Calculated properties

DFT (r2SCAN) run on B1 TaC finished: conventional cell volume (Z = 4) = 89.14 Å³
PET-OMat-S (machine-learned potential) run on WN (space group P6_3mc, No. 186) finished: conventional cell volume (Z = 2) = 47.81 Å³
DFT (r2SCAN) run on CsKRb2Te2 (space group P-3m1) finished: conventional cell volume = 260.7 Å³, number of formula units Z = 1, volume per atom = 43.44 Å³
B3LYP run on TlY4In3(AsO4)8 (space group I-42m) finished: conventional cell volume (96 atoms) = 1256 Å³
HSEsol run on PdNi2Ga (space group P4/mmm) finished: conventional cell volume (Z = 1) = 49.73 Å³
SevenNet-0 (machine-learned potential) run on SiPb (space group P63mc) finished: conventional cell volume (4 atoms) = 126.0 Å³
DFT (PBEsol) run on Sn5Pb3S2Se2Te4 (space group I4mm) finished: conventional cell volume = 929.1 Å³, number of formula units Z = 2
r²SCAN+D3(BJ) run on PtNO2F6 (space group Cmmm, No. 65) finished: conventional cell volume = 254.4 Å³, number of formula units Z = 2
DFT (PBEsol) run on La2Y4SnSiC2 (space group I4/mmm, No. 139) finished: conventional cell volume = 474.1 Å³, number of atoms in the cell = 20
DFT (r2SCAN) run on Y2MgAu3 (space group P-3m1, No. 164) finished: conventional cell volume (Z = 2) = 257.5 Å³, volume per atom = 21.46 Å³
DFT (r2SCAN) run on ScOF (space group Pbca) finished: conventional cell volume = 537.1 Å³, number of atoms in the cell = 48
DFT (PBE) run on TaOCl2 (space group C2/m, No. 12) finished: conventional cell volume (16 atoms) = 384.6 Å³, volume per atom = 24.04 Å³